Crystal & Space group & System & Functional & Result & expt. \\
\hline
ZrSe2 & P-3m1, No. 164 & - & AMSET (r2SCAN's bands fitted to HSE06's, with spin-orbit coupling) & mobility of electrons at 300 K by AMSET 46 cm²/(V s); peak power factor with electrons at 300 K by AMSET 35.8 μW/(cm K²); Seebeck coefficient with 10¹⁹ electrons per cm³ at 300 K by AMSET -315 μV/K; conductivity with 10¹⁹ electrons per cm³ at 300 K by AMSET 113 S/cm; peak figure of merit with electrons at 300 K for an assumed lattice 0.60; mobility of electrons at 300 K by AMSET along the second-best axis 57 cm²/(V s) & - \\
WMo2S6 & Cm, No. 8 & 2D sheet, thickness 1 layer & PBE+D3(BJ) & cleavage energy 0.53 J/m2 & - \\
MnZrO3 & R3c & - & r2SCAN meta-GGA & largest spin moment on one atom 4.467 μB & - \\
ScNi2Al & Fm-3m & - & GGA-PBEsol & density 5.866 g/cm³; mean distance to the nearest neighbour 2.591 Å; lattice constant a 5.985 Å; mean distance from the Al site to its 8 nearest neighbours 2.591 Å & a = 5.99 Å (MnCu2Al type) \\